Computed values

compound	space group	system	method	remark	result
tetragonal HgTe$_4$Zn$_3$	I$\bar{4}$2m	-	derived from G0W0@HSE06	-	ΔE$_g$ (G₀W₀ − HSE06) 0.33 eV
trigonal F$_9$Mg$_2$Rb$_3$Sr	P$\bar{3}$m1	-	DFT (r2SCAN)	-	E$_{hull}$ 28 meV atom⁻¹; cohesion energy 4.60 eV per atom; mass density 4.04 g/cc
orthorhombic Au$_2$S$_3$Sn	Cmc2$_1$	-	r2SCAN+rVV10 shifted to the HSE06 gap	-	index of refraction along a at a wavelength of 589 nm 2.70; n (E ∥ b, λ = 589 nm) 2.93; refractive index n in the crystallographic c direction at λ = 589 nm 2.87
trigonal Al$_2$C$_2$Ca	P$\bar{3}$m1	holes	r2SCAN+SOC	The undoped crystal's own electrons and holes change the coefficient by 10 μV/K or more up to 10¹⁸ per cm³ at 900 K, and the second set's often at heavier doping and lower temperature too. Those values hang on the gap, and on giving electrons and holes the same relaxation time. r2SCAN usually makes a gap too narrow. HSE06 gives these bands a gap of 1.59 eV	(S²σ/τ)_max at T = 300 K 18 ×10¹⁰ W/(m K² s); (S²σ/τ)_max at T = 600 K 51 ×10¹⁰ W/(m K² s); (S²σ/τ)_max at T = 900 K 83 ×10¹⁰ W/(m K² s)
trigonal AuPt$_2$	P$\bar{3}$m1	-	DFT (r2SCAN)	-	bare Drude plasma energy 7.08 eV; lowest of the three principal unscreened plasma energies 6.32 eV; −ε$_1$/ε$_2$ at 633 nm 0.87; solar absorptance of an opaque sample 25 %; luminous transmittance T$_{lum}$ for a 10 nm thin film 22 %; width of the hyperbolic region 0.00 eV
RuH	Fm-3m	-	DFT (r2SCAN)	-	partial DOS of Ru 4d states at E$_F$ per eV and Ru atom 1.04; partial DOS of H 1s states at E$_F$ per eV and H atom 0.014
orthorhombic Cd$_4$S$_3$Se	Pmn2$_1$	-	hybrid DFT (HSE06)	-	theoretical minimum direct band gap 2.04 eV
UCo2Si2	P4/nmm	-	DFT (PBEsol)	-	single-crystal elastic constant C12 122.8 GPa; single-crystal elastic constant C13 172.8 GPa; single-crystal elastic constant C33 276.5 GPa; single-crystal elastic constant C44 61.50 GPa; Poisson's ratio (Hill) 0.358; longitudinal sound speed in the polycrystalline material 5.351 km s⁻¹
tavorite-type FFeO$_4$S	C2/c	(001)-oriented surface, terminated by a half-occupied layer of Fe, with O beneath	r2SCAN+U	-	surface energy 0.7 J/m2
tetragonal Ir$_6$TaZr	P4/mmm	neutral tantalum vacancy (V$_{Ta}$), relative to the pure elements, supercell of 32 atoms	MACE-MPA-0 (machine-learned potential)	-	defect formation enthalpy ΔH$_f$ 5.2 eV
BaGe2	Pnma	-	DFT (r2SCAN)	-	conduction-band Fröhlich electron–phonon coupling constant 0.635; electron polaron stabilization energy 9.3 meV; polaron effective mass m*$_p$ (electron) 0.41 m_0; α$_h$ 0.689; binding energy E$_{pol}$ of a hole polaron 10 meV; polaron mass for holes 0.49 m_0
tetragonal Al$_3$Fe$_4$Ge	P4/mmm	-	r2SCAN+SOC	-	MAE/V 1.48 MJ/m³; MAE 0.23 meV per magnetic atom
trigonal CoLiS$_2$	P$\bar{3}$m1	-	DFT (r2SCAN)	-	3d orbital population per Co atom (occupied states) 7.6; centroid of the occupied Co 3d PDOS (E$_{VBM}$ = 0) -1.68 eV; 3p orbital population per S atom (occupied states) 4.8; centroid of the occupied S 3p PDOS (E$_{VBM}$ = 0) -3.44 eV
orthorhombic As$_4$Cd$_3$GeK$_2$	Ibam	-	DFT (r2SCAN)	-	mass density 4.78 g/cc; energy above the lowest-energy combination of other phases 42 meV atom⁻¹; cohesion energy 2.39 eV per atom
monoclinic C$_2$H$_7$ClN$_4$S	P2$_1$/c	-	r2SCAN+rVV10	-	V$_{zz}$ at the S nucleus 20.7 ×10²¹ V/m²; quadrupole asymmetry parameter for sulfur 0.79; abs(C$_Q$) for S 34.8 MHz; max. NQR freq. (S) 19.1 MHz; V$_{zz}$ at the Cl nucleus -1.90 ×10²¹ V/m²; quadrupole asymmetry parameter for chlorine 0.79
orthorhombic Mo$_6$NbTa	Amm2	-	DFT (r2SCAN)	-	imaginary part of the interband dielectric function at 0.5 eV 86; imaginary part of the interband dielectric function at 0.75 eV 34; imaginary part of the interband dielectric function at 1 eV 38; imaginary part of the interband dielectric function at 1.25 eV 39; imaginary part of the interband dielectric function at 1.5 eV 34; imaginary part of the interband dielectric function at 2 eV 29
orthorhombic C$_6$H$_4$Ag$_2$N$_8$	Pna2$_1$	-	r2SCAN+rVV10	-	enthalpy of formation 0.2 eV per atom
orthorhombic BaCaMo$_4$O$_8$	Amm2	+2.4% axial strain in the [001] direction	DFT (r2SCAN)	-	lowest Γ-point phonon frequency excluding acoustic modes (imaginary reported as negative) 84.85 cm⁻¹
cubic MgMnZn$_4$	F$\bar{4}$3m	-	DFT (r2SCAN)	-	d ln M/d ln V 0.37; bulk modulus under hydrostatic loading 84.6 GPa
tetragonal CaNi$_2$Sn$_2$	I4/mmm	-	DFT (r2SCAN)	-	density of states at the Fermi energy 0.60 per eV per atom
KCeSeS	R3m	-	r2SCAN+rVV10	-	m$_e$* (DOS) 18 m_0; effective DOS N$_c$ (T = 300 K) 2e+21 cm⁻³; splitting between the lowest CB and the next like-spin CB 0.02 eV; separation between E$_c$↑ and E$_c$↓ 0.29 eV; effective mass of a hole (m*$_h$) 37 m_0; density of states effective mass of holes 21 m_0
YCuO3	Pnma	at 600 K	DFT (r2SCAN)	-	a-axis lattice thermal conductivity 3.0 W/(m·K); b-axis lattice thermal conductivity 6.7 W/(m·K); c-axis lattice thermal conductivity 4.2 W/(m·K)
tetragonal In$_4$MnRh$_5$	P4/mmm	(110)-oriented surface, 4.5 Å thick	DFT (r2SCAN)	-	theoretical band-gap energy 0.0 eV
hexagonal PtRhZr	P6$_3$/mmc	-	DFT (r2SCAN)	-	nearest-neighbour Zr–Rh distance 2.63 Å; NN Pt–Pt separation 2.76 Å